First-principles data

- Nb2BeBP (space group P-6m2): r²SCAN ρ(300 K) for 8 nm × 8 nm wire from r2SCAN 43.7 μΩ cm
- Fe2Be (space group No. 140): r²SCAN calculated density 6.54 g/cm³, energy above the convex hull of competing phases 57 meV atom⁻¹, cohesive energy 4.44 eV per atom, electronic density of states at the Fermi level N(EF) 0.50 per eV per atom
- AgMoO2(AsO4) (space group Pca21): r2SCANh theoretical band gap Eg 2.58 eV
- LiAcSiS4 (space group No. 144): HSEsol theoretical smallest direct gap 3.67 eV, calculated density 4.12 g/cm³, energy above the convex hull of competing phases 27 meV atom⁻¹
- PbLa2I2 (space group No. 166): HSE06 theoretical smallest direct gap 0.74 eV
- CsLuInAsTe2 (space group No. 63): r2SCAN+rVV10 E_form -1.13 eV per atom
- CdPbS2 (space group P4/mmm), at 6 GPa: PBE frequency of the lowest Γ-point optical mode (negative values denote imaginary frequencies) 44.52 1/cm
- Ti2Cd5Al2B2 (space group No. 187): r²SCAN G 30 GPa, Young modulus 80 GPa
- ScAlN2 (space group P3m1), -4.5% biaxial strain in the (0001) plane: GW (G0W0 from PBEsol) theoretical band gap Eg 4.17 eV
- SrSn2BrF5 (space group P4mm): the Bethe-Salpeter equation (on r2SCAN's bands) BSE-calculated electron–hole binding energy of the lowest-lying spin-singlet exciton 0.255 eV, energy of the first bright exciton relative to the lowest singlet exciton 0.000 meV, energy of the first non-dark singlet exciton relative to the lowest singlet 0.000 meV, E(S1) − E(T1) 71.2 meV
- KCo2S2 (space group No. 139), double counting: fixed, kelvin: 600: PBEsol+DMFT at 600 K with no U on the anions and a fixed double counting relative DMFT spectral weight of the magnetic ions at the poorer gap edge (taken as 0 for no gap or a gap set by a wide band) 0.0 %
- Y2MgS3F2 (space group No. 139): r²SCAN calculated density 4.11 g/cm³, energy above the convex hull of competing phases 64 meV atom⁻¹, cohesive energy 5.45 eV per atom
- Fe3Ge2As (space group No. 191): r²SCAN theoretical band gap Eg 0.00 eV
- Sn3PbTe4 (space group No. 221): PBEsol Hill-averaged shear modulus GH 30.02 GPa, E_VRH 74.35 GPa, max. Γ phonon freq. (computed cell) 95.54 1/cm, energy of mixing ΔE_mix (reference states: PbTe and SnTe, both in space group Fm-3m) 5.313 meV atom⁻¹, Poisson's ratio (Hill) 0.238, polycrystalline P-wave velocity 3.521 km/s
- Rb4ZnBeO4 (space group No. 23): HSE06 V/N 18.1 Å^3/atom
- Sc3Pt3BeSi2 (space group No. 189): PBEsol, quasi-harmonic to first order PBEsol coefficient of linear thermal expansion (CLTE) at 300 K, averaged over the three axes 8.9 ppm/°C, linear thermal expansivity α averaged from 300 K to 1000 K using the PBEsol functional 9.6 ppm/°C, average Grüneisen parameter at 300 K (PBEsol) 1.71
- Mn3As4 (space group No. 12): r²SCAN calculated density 6.10 g/cm³, energy above the convex hull of competing phases 66 meV atom⁻¹, cohesive energy 3.34 eV per atom, electronic density of states at the Fermi level N(EF) 0.28 per eV per atom
- Gd2Pd2Pt5 (space group No. 5): r²SCAN calculated density 15.47 g/cm³, energy above the convex hull of competing phases 0 meV atom⁻¹, cohesive energy 5.84 eV per atom, electronic density of states at the Fermi level N(EF) 0.46 per eV per atom
- TaWMo2 (space group No. 216): PBE theoretical band gap Eg 0.00 eV
- antiperovskite La3SnN: HSE06 calculated density 6.86 g/cm³, energy above the convex hull of competing phases -40 meV atom⁻¹
- GaAlSe3 (space group No. 9): WC harmonic average of the effective mass of holes over crystal directions 1.173 m_0
- Ca2Cu3Mn3O12 (space group P-1): r2SCAN+U (remark: the magnetic order is undecided) magnetic moment per atom 0.20 Bohr magnetons per atom
- tetragonal barium peroxide, P = 5 GPa: PBEsol frequency of the lowest Γ-point optical mode (negative values denote imaginary frequencies) 193.2 1/cm, average lattice thermal conductivity at 300 K 6.752 W m-1 K-1, lattice thermal conductivity perpendicular to the c axis at 300 K 6.910 W m-1 K-1, c-axis lattice thermal conductivity at 300 K 6.435 W m-1 K-1, average κL at 300 K (isotopically pure) 6.777 W m-1 K-1
- SiHS (space group No. 43): r²SCAN E_form -0.36 eV per atom